Au6Ba2SiSn in R-3m by r2SCAN => 400–700 nm absorption cross section per volume of a sphere in water in the small-particle limit 25 μm²/μm³, 700–1350 nm absorption cross section per volume of a sphere in water in the small-particle limit 5.9 μm²/μm³
CF5MnO3Sr2 in P21/c by r²SCAN+U => F 2p electron count per atom (filled states) 5.7, F 2p-band center vs. VBM (occupied states) -3.88 eV
diamond-cubic C, Ag hopping between interstitial positions, +1 charge state by CCSD(T) embedded in RPA+ (remark: r2SCAN's value in the smaller cell, where this and the later corrections are taken, differs from the larger cell's by 0.36 eV; HSE06's own value at that k-point differs by 0.35 eV from that with the cell's usual sampling, so the defect's levels disperse or its state differs) => 3D migration barrier 3.59 eV
Au3NbTe4 in P-43m, temperature: 300 by Boltzmann equation in PET-MAD, on a structure that the potential relaxed and DFT didn't => off-diagonal share of the lattice thermal conductivity at 300 K in an MLIP-based BTE calculation 2.94 %, 4ph share of the total scattering rate of heat-carrying phonons at 300 K (phonon BTE with an ML potential) 31.9 %, MLIP-BTE mean free path Λ50 at 50% thermal conductivity accumulation at 300 K 165.0 nm, κL along a at 300 K (MLIP, BTE) 1.96 W m⁻¹ K⁻¹, lattice thermal conductivity along the b axis at 300 K from the Boltzmann transport equation with a machine-learning potential 1.96 W m⁻¹ K⁻¹, lattice thermal conductivity κL in the c direction at 300 K from the phonon BTE with a machine learning interatomic potential 1.96 W m⁻¹ K⁻¹
Br3CEu2LiN2 in Fd-3m by r²SCAN and HSE06 => frequency of the strongest IR mode 2063 cm⁻¹, integrated IR intensity (strongest peak) 4006 km/mol, total infrared absorption intensity 5812 km/mol, highest polar LO phonon frequency 2086 cm⁻¹
Ca3Ge5Lu2 in Cmcm by r2SCAN => calculated Eg 0.0 eV
GaO in Immm by r²SCAN+SOC => valence-band spin splitting Δv 0.00 meV, VB spin-splitting coefficient α 0.00 eV Å, spin-splitting energy ΔE (CB) 0.00 meV, linear spin-splitting coefficient of the conduction band 0.00 eV Å
Sr2ZnPBi in P21/m by PBEsol => atomic volume 30 Å³ per atom